Simulation summary

[DFT-r2SCAN] Hf5Al3N (space group P63/mcm): magnetic moment = 0.00 μ_B/atom
[rev-vdW-DF2] LaCaS2 (space group R-3m): formation energy per atom = -2.31 eV per atom
[DFT-r2SCAN] Pa2RhLi3Se6 (space group C2/m): cell volume per atom = 21.2 Å³ per atom
[r2SCAN+SOC] Al2Ag2Te3Se (space group C2): r2SCAN gap with SOC = 1.54 eV
[GW (G₀W₀@r2SCAN)] GeBiSe3 (space group P-31m): calculated E_gap = 1.04 eV
[DFT-r2SCAN] CrB-type YGe (space group Cmcm), (111) surface: surface energy σ = 1.01 J m⁻²
[DFT-r2SCAN] NbPuO4 (space group C2/c): elongation of the Wulff shape = 1.15, ECS flatness = 1.36, dominant facet family's share of the equilibrium crystal shape (ECS) area = 27 %, weighted surface energy of the Wulff shape = 0.94 J m⁻², formation energy at a particle size of 5 nm = -3.166 eV per atom, sphericity (Wulff construction) = 0.911
[DFT-r2SCAN] Al3TaTi2 (space group Cmmm): CIE 1976 lightness = 76, a* = 1, b* value = 1, CIE 1976 a,b chroma = 1
[DFT-r2SCAN] Sn3Ca7O2 (space group Cmmm): V_zz at the O nucleus = -0.92 ×10²¹ V/m², asymmetry parameter of the electric field gradient at O = 0.50, magnitude of e²qQ/h at the O site = 0.571 MHz, highest O NQR frequency = 0.164 MHz
[DFT-r2SCAN] Sc4MgNi (space group F-43m): number of interstitial electrons per formula unit = 0.56
[DFT (LDA)] chalcopyrite ZnGeAs2, (110)-plane biaxial strain: +1.2%: strain energy = 2.909 meV/atom, avg. in-plane stress (+ = tension) = 1.815 GPa
[r2SCAN+rVV10] TiN(110)/SnSe2 monolayer (remark: the sheet didn't stay whole): work of separation without relaxation = 4.26 J m⁻², interfacial separation d_int = 2.38 angstrom, work function Φ of the contact = 3.08 eV, vacuum level (VL) shift due to the added sheet = 2.01 eV
[DFT-r2SCAN] AlGaAc2O6 (space group Fm-3m): highest O NQR frequency = 0.858 MHz
[DFT-r2SCAN] RuMoP (space group P-62m): cell volume per atom = 13.5 Å³ per atom
[r2SCAN+rVV10] C7H9BO3 (space group P21/c): formation energy per atom = -0.48 eV per atom
[r2SCAN+U, scaled to measurement] TlMgF3 (space group P63/mmc): Mn²⁺ luminescence energy from r2SCAN+U = 2.15 eV